First-principles data

r2SCAN meta-GGA run on La47Ni15ZnC [Cm, no. 8] finished: unit cell volume = 3855 Å³, number of atoms in the cell = 128
r2SCAN meta-GGA run on CsK3O [Pnma, no. 62] finished: unit cell volume (Z = 4) = 1019 Å³, volume per atom = 50.96 Å³
vdW-DF-cx run on Mg6GeSb [P4/nmm, no. 129] finished: unit cell volume = 383.4 Å³, number of formula units Z = 2
HISS+SOC run on zinc blende indium monoantimonide finished: unit cell volume = 274.7 Å³, number of atoms in the cell = 8
r2SCAN meta-GGA run on CaGa2O4 [Pna21] finished: unit cell volume (56 atoms) = 729.1 Å³
rVV10 run on potassium fluoride [Fm-3m, no. 225] finished: unit cell volume = 149.9 Å³, number of formula units Z = 4
GGA-PBEsol run on Ti3VIr2O [Fd-3m, no. 227] finished: unit cell volume = 1491 Å³, number of formula units Z = 16
GGA-PBEsol run on LiLaTe2 [R-3m, no. 166] finished: unit cell volume (hexagonal axes) = 363.6 Å³, number of formula units Z = 3, volume per atom = 30.30 Å³
r2SCAN+rVV10 run on Sr3Sc4O9 [R32, no. 155] finished: unit cell volume (hexagonal axes, 48 atoms) = 651.4 Å³
rev-vdW-DF2 run on Ge2SSe2Te [P3m1, no. 156] finished: unit cell volume = 142.7 Å³, number of formula units Z = 1
r2SCAN+rVV10 run on HgGa2Si2Se2 [R-3m, no. 166] finished: unit cell volume (hexagonal axes) = 519.3 Å³, number of formula units Z = 3
GGA-PBEsol run on Y2CuO4 [I4/mmm, no. 139] finished: unit cell volume (Z = 2) = 169.1 Å³
optB86b-vdW run on TlBiF4 [I41/amd, no. 141] finished: unit cell volume = 422.6 Å³, number of formula units Z = 4
r2SCAN meta-GGA run on Mn4AlB5 [Cmcm] finished: unit cell volume (Z = 4) = 351.6 Å³
r2SCAN+D4 run on Rb2SCl6 [Fm-3m, no. 225] finished: unit cell volume = 962.2 Å³, number of formula units Z = 4
r2SCAN+rVV10 run on BaAg2GeSe4 [I222, no. 23] finished: unit cell volume = 421.8 Å³, number of formula units Z = 2
PET-OMat-S (machine-learned potential) run on Ta4Co6RhCu [Cm] finished: unit cell volume = 316.4 Å³, number of formula units Z = 2, volume per atom = 13.18 Å³
BLYP run on TaCoNiGa [F-43m, no. 216] finished: unit cell volume (Z = 4) = 220.2 Å³
r2SCAN meta-GGA run on RhPd3ZnIn3 [R-3m, no. 166] finished: unit cell volume (hexagonal axes, Z = 3) = 393.6 Å³, volume per atom = 16.40 Å³
GGA-PBEsol run on Zr3O2 [Amm2, no. 38] finished: unit cell volume = 147.6 Å³, number of atoms in the cell = 10, volume per atom = 14.76 Å³
vdW-DF run on CaSnN2 [R-3m, no. 166] finished: unit cell volume (hexagonal axes, 12 atoms) = 169.7 Å³
r2SCAN meta-GGA run on Tm2Ir3Cu [P63/mmc, no. 194] finished: unit cell volume = 203.6 Å³, number of atoms in the cell = 12
GGA-PBEsol run on calcium metaantimonate [P4/mmm, no. 123] finished: unit cell volume (9 atoms) = 119.8 Å³
r2SCAN+rVV10 run on tin ditelluride [P63mc, no. 186] finished: unit cell volume (6 atoms) = 191.3 Å³
AM05 run on LaZr2Zn [P4/mmm, no. 123] finished: unit cell volume = 88.89 Å³, number of atoms in the cell = 4
HSE06 hybrid DFT run on rock salt mercury(II) telluride finished: unit cell volume = 223.9 Å³, number of formula units Z = 4
PET-OMat-S (machine-learned potential) run on Zr3FeRh2 [P4/mmm, no. 123] finished: unit cell volume (6 atoms) = 104.0 Å³
MACE-MPA-0 (machine-learned potential) run on IrRu2NiGe2 [P-4m2, no. 115] finished: unit cell volume = 84.35 Å³, number of formula units Z = 1, volume per atom = 14.06 Å³
r2SCAN meta-GGA run on AgPbSeF [P4/nmm] finished: unit cell volume = 162.2 Å³, number of atoms in the cell = 8
r2SCAN meta-GGA run on CuScTeS [P21/m, no. 11] finished: unit cell volume = 189.0 Å³, number of formula units Z = 2
DFT-LDA run on AuZnGe [F-43m, no. 216] finished: unit cell volume (12 atoms) = 215.0 Å³
GGA-PBEsol run on Sr4BiSb [Cmmm] finished: unit cell volume = 889.7 Å³, number of atoms in the cell = 24